Calculated properties

[DFT-HSE06] olivine magnesium orthogermanate, O 1s core level: binding energy with respect to the top of the valence band = 526.96 eV